| compound | symmetry | system | method | remark | result |
|---|---|---|---|---|---|
| La2Zr2O7 | C2/m | - | DFT-r2SCAN | - | number of electrons in occupied 5d states per La atom 1.1; occupied La 5d band center relative to the valence band maximum -1.97 eV; number of electrons in occupied 4f states per La atom 0.2; occupied La 4f band center relative to the valence band maximum -1.10 eV; number of electrons in occupied 4d states per Zr atom 1.8; occupied Zr 4d band center relative to the valence band maximum -2.17 eV |
| TaNb3Se8 | R3m, #160 | - | r2SCAN+D3(BJ) | - | mean atomic volume 22.1 Å³ per atom |
| CoIr2Ga3 | P4/mmm | - | DFT-r2SCAN | - | number of electrons in occupied 3d states per Co atom 8.0; cobalt 3d band centre (filled states only, Fermi level at zero) -2.00 eV; number of electrons in occupied 5d states per Ir atom 8.1; iridium 5d band centre (filled states only, Fermi level at zero) -3.40 eV; number of electrons in occupied 4s states per Ga atom 1.0; gallium 4s band centre (filled states only, Fermi level at zero) -8.32 eV |
| diamond cubic Si | Fd-3m | As on Si's site next to B on Si's site | DFT-HSE06 | - | binding energy (As(Si)• + B(Si)′ → (As(Si)-B(Si))×, > 0 is attractive) 0.36 eV |
| La6RhBi2 | P-62m, #189 | - | r2SCAN+rVV10 | - | magnetic polarization J 0.066 T; spin polarisation at the Fermi level -23 % |
| marinite Li2Fe(SO4)2 | - | at 300 K | r2SCAN+U | - | lattice thermal conductivity κL in the a direction 2.6 W m-1 K-1; lattice thermal conductivity along the b axis 2.1 W m-1 K-1; lattice thermal conductivity along [001] 2.5 W m-1 K-1 |
| BaLaAuTeSe2 | Cmcm, #63 | - | DFT-HSE06 | - | optical dielectric constant 6.92; refraction index 2.63; birefringence 0.230; normal-incidence reflectance below the band gap 0.202; αe 29.3 Å³ per formula unit |
| TiSe2 | P6_3mc, #186 | -3% biaxial strain in the (0001) plane, other dimensions held | MS1 | - | mean density of states in a window of roughly ±0.2 eV centred on EF 0.270 states/eV per atom |
| Pd3Au8 | C2/m, #12 | - | DFT-r2SCAN | - | elastic shear modulus 35.6 GPa; elastic modulus (E) 99.6 GPa; Poisson's ratio ν 0.40; calculated density 17.1 g cm⁻³; bulk modulus B 163 GPa; universal elastic anisotropy (AU) 0.86 |
| LaTi2Ir3 | P4/mmm, #123 | - | vdW-DF | doubtful | mean density of states in a window of roughly ±0.2 eV centred on EF 0.404 states/eV per atom |
| Ta3Rh4In | Pmma | - | DFT-r2SCAN | - | mean Bader effective charge QB of Ta 1.21 e; mean Bader effective charge QB of Rh -1.00 e; mean Bader effective charge QB of In 0.40 e |
| BaCa2MgSi2O8 | P-3, #147 | - | DFT-r2SCAN | - | number of electrons in occupied 5p states per Ba atom 5.9; occupied Ba 5p band center relative to the valence band maximum -10.02 eV; number of electrons in occupied 3p states per Si atom 0.9; occupied Si 3p band center relative to the valence band maximum -3.54 eV; number of electrons in occupied 2p states per O atom 5.3; occupied O 2p band center relative to the valence band maximum -2.02 eV |
| Sc3HfZr4N8 | R-3m | - | DFT-r2SCAN | - | visible light transmittance of a 10 nm film 84 %; spectral width of the hyperbolic regime 0.00 eV; ⟨ε2^inter⟩ (800–2500 nm) 8.2 |
| HfP2O7 | Pa-3, #205 | electron transport | r2SCAN with spin–orbit coupling | - | thermopower S with 1e+18 carriers/cm³ at 900 K -727 μV/K; thermopower S with 1e+19 carriers/cm³ at 900 K -528 μV/K; thermopower S with 1e+20 carriers/cm³ at 900 K -331 μV/K; thermopower S with 1e+21 carriers/cm³ at 900 K -139 μV/K |
| Sr2Bi2O5 | P2_1/m, #11 | Pb incorporated on the Bi sublattice, site 2e at 0.62 0.25 0.04, in the growth that favours it most | r2SCAN with HSE06 band edges | further charges may be stable | defect formation energy at mid-gap 0.48 eV |
| Hg3Cd5S7Se | P3m1, #156 | on the lattice of Hg3Zn5S7Se | DFT-r2SCAN | - | hole eff. mass (directional harmonic avg.) 0.267 mₑ |
| YSc2Ga6 | P6/mmm, #191 | - | DFT-r2SCAN | - | N(EF) 0.36 per eV per atom |
| TlFeF4 | P2_1/m, #11 | - | r2SCAN+U, with HSE06's ε∞ | - | static εr 13.4 |
| Mn3Co2 | R-3m, #166 | - | DFT-r2SCAN | - | ħω_p (intraband, unscreened) 2.63 eV; minimum Drude plasma frequency over polarization directions 2.25 eV; lowest bulk plasmon energy 15.17 eV; fraction of incident sunlight absorbed by an opaque specimen 44 %; visible light transmittance of a 10 nm film 17 %; spectral width of the hyperbolic regime 0.00 eV |
| alpha-Bi2SeO5 | - | +3% biaxial strain in the (010) plane | DFT-r2SCAN | - | calculated minimum direct energy gap 3.659 eV |
| FrEuSiS4 | P2_12_12_1, #19 | - | r2SCAN+rVV10 | - | Eu-site μ_spin magnitude (incl. SOC) 6.30 μB; net spin moment with SOC 5.98 μB per formula unit |
| RbPd2Se3 | R-3m, #166 | - | DFT-HSE06 | - | calculated band gap 1.29 eV |
| VRu2Rh8 | C2/m, #12 | - | DFT-r2SCAN | - | formation enthalpy -0.12 eV atom⁻¹ |
| AsOF | Cc, #9 | - | r2SCAN+rVV10 shifted to the HSE06 gap | - | direct absorption onset at α = 1 μm⁻¹ 5.57 eV; calculated onset energy in excess of the band gap Eg 0.05 eV; direct absorption onset at α = 10 μm⁻¹ 5.82 eV; direct absorption coefficient at 589 nm 0.00 per μm; ideal solar conversion efficiency of a 0.5 micron thick PV cell without phonon-assisted absorption 0.0 % |